Calculated properties

[PET-OMat-S (machine-learned potential)] SrCaRh2Ge2 (P4mm, no. 99): conventional cell volume = 133.4 Å³, number of formula units Z = 1
[r2SCAN meta-GGA] Li2Ca3NpO6 (C2/m, no. 12): conventional cell volume (24 atoms) = 309.8 Å³
[PW91] Na3Cl2Br (P-6m2, no. 187): conventional cell volume = 147.1 Å³, number of atoms in the cell = 6
[r2SCAN+rVV10] FeCrBr6 (R3, no. 146): conventional cell volume (hexagonal axes, Z = 3) = 643.7 Å³, volume per atom = 26.82 Å³
[PET-MAD-S 1.6 (machine-learned potential)] SnGeTe2 (P4/mmm, no. 123): conventional cell volume = 118.8 Å³, number of formula units Z = 1
[HSE06 hybrid DFT] PbZn2O3 (Immm, no. 71): conventional cell volume = 151.6 Å³, number of formula units Z = 2
[PET-OMat (a learned potential that was trained on PBE), at its own relaxed structure and not DFT's] B20 MnSi (P2_13, no. 198): conventional cell volume (8 atoms) = 92.48 Å³
[r2SCAN meta-GGA] MgMnSn (P4/nmm): conventional cell volume = 126.1 Å³, number of formula units Z = 2
[PET-OMat-S (machine-learned potential)] MgZnSeTe (Cc, no. 9): conventional cell volume = 455.2 Å³, number of formula units Z = 4
[vdW-DF-C09] Rb2LiInBr2Cl4 (P-1, no. 2): conventional cell volume (10 atoms) = 268.9 Å³
[EAM (force field)] Cu2Al3 (P-3m1, no. 164): conventional cell volume = 79.78 Å³, number of atoms in the cell = 5
[r2SCAN+rVV10] CdC6O4N2H2 (P21/c): conventional cell volume = 646.2 Å³, number of formula units Z = 4
[PET-OMat-S (machine-learned potential)] Sr3Ir2S7 (C2/m, no. 12): conventional cell volume (Z = 2) = 530.9 Å³, volume per atom = 22.12 Å³
[GFN1-xTB (tight binding)] Ga2AlPAs2 (P3m1, no. 156): conventional cell volume = 137.0 Å³, number of atoms in the cell = 6
[r2SCAN meta-GGA] ScMgRhGa (F-43m, no. 216): conventional cell volume = 267.7 Å³, number of formula units Z = 4
[r2SCAN meta-GGA] Cs3H2F (Immm): conventional cell volume (12 atoms) = 362.9 Å³